Computed values

[r²SCAN+U] MnCrGeO6 (P42nm): absolute value of the nuclear quadrupole coupling constant of chromium = 34.5 MHz, highest zero-field quadrupole resonance frequency of the Cr nuclei = 17.4 MHz, principal component of the electric field gradient at the germanium site = -2.04 ×10²¹ V/m², asymmetry parameter η of the Ge EFG tensor = 0.28, absolute value of the nuclear quadrupole coupling constant of germanium = 9.65 MHz, highest zero-field quadrupole resonance frequency of the Ge nuclei = 1.60 MHz
[r²SCAN with HSE06 band edges] lutetium pyrogermanate (P-1, #2), lutetium on the germanium site, 2i, frac. coords. 0.23 0.94 0.35, growth conditions minimizing the defect's E_form: formation energy at the VBM for charge state +2 = 1.40 eV, formation energy at the VBM for charge state +1 = 2.23 eV, formation energy at the VBM for charge state 0 = 3.42 eV, formation energy at the VBM for charge state -1 = 5.17 eV
[r2SCAN] La4MgPt (F-43m, #216): second-order elastic constant C11 = 66.2 GPa, second-order elastic constant C12 = 33.5 GPa, second-order elastic constant C44 = 19.7 GPa
[r2SCAN] TlCuScS3 (P21/m): Tl 6s PDOS at EF (states/eV/Tl atom) = 0.12, Tl 6p PDOS at EF (states/eV/Tl atom) = 0.027, Cu 3d PDOS at EF (states/eV/Cu atom) = 0.68, Sc 3d PDOS at EF (states/eV/Sc atom) = 0.095, S 3p PDOS at EF (states/eV/S atom) = 0.54
[r²SCAN+rVV10] Bi2Te3-type In2Te3 (R-3m), Ta substituting for In, 12.5% Ta: DOS within ~0.4 eV of EF = 0.253 states/eV per atom
[r2SCAN] Ni4IrGa5 (P4/mmm, #123): reflectance (λ = 450 nm) = 44 %, reflectance (λ = 550 nm) = 42 %, reflectance (λ = 633 nm) = 46 %, reflectance (λ = 650 nm) = 48 %
[AM05] HfZrCN (I-4m2), P substituting for C, 1 in 8 (remark: doubtful: it includes the strain energy of another functional's geometry): substitutional energy = 1.24 eV
[HSE06] berlinite (aluminium phosphate) (P3121, #152): computed smallest direct gap = 7.80 eV, computed band gap including spin-orbit coupling = 7.71 eV; vs observed: AlPO4 (phase not stated): optical gap 8.1 eV